Computed values

Compound & Space group & Theory & Remark & Result \\
\hline
LiYCu2P2 & P-3m1 & r2SCAN + spin-orbit coupling & The undoped crystal's own electrons and holes change the coefficient by 10 μV/K or more up to 10²⁰ per cm³ at 300 K, up to 10²¹ at 600 K and up to 10²¹ at 900 K, and the second set's often at heavier doping and lower temperature too. Those values, of which some even have their sign reversed, hang on the overlap, and on giving electrons and holes the same relaxation time. r2SCAN can close a real gap. HSE06 gives these bands no gap & Seebeck tensor component S_aa at 300 K without doping 0 μV/K; Seebeck tensor component S_aa at 600 K without doping 2 μV/K; Seebeck tensor component S_aa at 900 K without doping 7 μV/K; undoped c-axis Seebeck coefficient at 300 K -21 μV/K; undoped c-axis Seebeck coefficient at 600 K -38 μV/K; undoped c-axis Seebeck coefficient at 900 K -46 μV/K \\
BaCaPb & Pnma, No. 62 & r2SCAN + spin-orbit coupling & The undoped crystal's own electrons and holes change the coefficient by 10 μV/K or more up to 10¹⁹ per cm³ at 600 K and up to 10²⁰ at 900 K, and the second set's often at heavier doping and lower temperature too. Those values, of which some even have their sign reversed, hang on the gap, and on giving electrons and holes the same relaxation time. r2SCAN usually makes a gap too narrow & thermopower S (undoped, T = 300 K) -200 μV/K; thermopower S (undoped, T = 600 K) -129 μV/K; thermopower S (undoped, T = 900 K) -99 μV/K \\
BiGeTe3 & P-31m & HSE06 + spin-orbit coupling & - & Seebeck tensor component S_aa at 300 K without doping -160 μV/K; Seebeck tensor component S_aa at 600 K without doping -129 μV/K; Seebeck tensor component S_aa at 900 K without doping -99 μV/K; undoped c-axis Seebeck coefficient at 300 K 78 μV/K; undoped c-axis Seebeck coefficient at 600 K 110 μV/K; undoped c-axis Seebeck coefficient at 900 K 96 μV/K \\
Cu3AsSeS3 & Cm & r2SCAN + spin-orbit coupling & The undoped crystal's own electrons and holes change the coefficient by 10 μV/K or more up to 10²⁰ per cm³ at 300 K, up to 10²¹ at 600 K and up to 10²¹ at 900 K, and the second set's often at heavier doping and lower temperature too. Those values hang on the overlap, and on giving electrons and holes the same relaxation time. r2SCAN can close a real gap. HSE06 gives these bands a gap of 0.39 eV & thermopower S (undoped, best-conducting direction, 300 K) 26 μV/K; thermopower S (undoped, best-conducting direction, 600 K) 44 μV/K; thermopower S (undoped, best-conducting direction, 900 K) 43 μV/K; intrinsic Seebeck coefficient along the second most conductive axis at 300 K 41 μV/K; intrinsic Seebeck coefficient along the second most conductive axis at 600 K 20 μV/K; intrinsic Seebeck coefficient along the second most conductive axis at 900 K 16 μV/K \\